[r²SCAN] RuCo4Si5 (Cmmm) (remark: another spin order may be lower): M_tot = 3.54 μB per formula unit
[PBE] LuIr3Ge2 (P6/mmm, hexagonal): M_tot = 0.00 μB per formula unit
[r²SCAN] Mo2RuCo3 (R-3m) (remark: another spin order may be lower): M_tot = 5.50 μB per formula unit
[r²SCAN+rVV10] Sb2TeSe2 (R3m, rhombohedral): M_tot = 0.00 μB per formula unit
[r²SCAN] Co7Al (Fm-3m, cubic): M_tot = 11.57 μB per formula unit
[r²SCAN] EuAl2AmO6 (Imm2, orthorhombic): M_tot = 12.0 μB per formula unit
[HSE06] Hf3VO8 (R-3m, rhombohedral) (remark: another spin order may be lower): M_tot = 1.00 μB per formula unit
[r²SCAN] Nb7MoC8 (Fm-3m, cubic): M_tot = 0.00 μB per formula unit
[mTASK] Fe2PtCo3Ir2 (Pmmm) (remark: another spin order may be lower): M_tot = 14.55 μB per formula unit
[r²SCAN] AcScRuO6 (P312, trigonal): M_tot = 2.00 μB per formula unit
[PBE] hexagonal PtSn: M_tot = 0.00 μB per formula unit
[r²SCAN+rVV10] HgZnSe2 (R3m, rhombohedral): M_tot = 0.00 μB per formula unit
[r²SCAN] K2Mo4O11 (R-3c, rhombohedral): M_tot = 0.00 μB per formula unit
[r²SCAN] HfFe4P2 (P4_2/mnm, tetragonal): M_tot = 9.20 μB per formula unit
[PBEsol] Pt2Co5Al7 (P2/m, monoclinic) (remark: another spin order may be lower): M_tot = 2.4 μB per formula unit
[r²SCAN] U2Cr30P19 (P-6, hexagonal): M_tot = 6.94 μB per formula unit
[r²SCAN] Sc3Cd4 (R-3, rhombohedral): M_tot = 0.00 μB per formula unit
[r²SCAN] Mn5Be3Si7 (Fmm2, orthorhombic) (remark: the magnetic order is undecided): M_tot = 0.99 μB per formula unit
[r²SCAN] YZr (Pbcm, orthorhombic): M_tot = 0.2 μB per formula unit
[r²SCAN] KFe2Al3Te2 (P2/c, monoclinic): M_tot = 0.00 μB per formula unit
[r²SCAN+rVV10] KNaPtS2 (Cmc2_1, orthorhombic): M_tot = 0.00 μB per formula unit
[r²SCAN] LiHB2O4 (P2_1, monoclinic): M_tot = 0.00 μB per formula unit
[r²SCAN+U+rVV10] Co2PuBr8 (C2/m): M_tot = 0.00 μB per formula unit
[r²SCAN+U] Ca4Y2Al7Cr2SiO24 (P1, triclinic): M_tot = 3.00 μB per formula unit